{"formula": "cubic Ru2Si", "sg": "Fm-3m", "xc": "HISS", "remark": "without LO-TO splitting", "ω_max(Γ) [cm⁻¹]": 414}
{"formula": "CaSi–GaAs (100) interface", "xc": "r2SCAN", "interfacial energy σ [J/m²]": -0.490}